DFT results

(001) monoclinic Y₆NiGa₃Ge₂ surface (P2₁/m)
functional: RPBE
adsorption energy of whole N2 in RPBE: -1.79 eV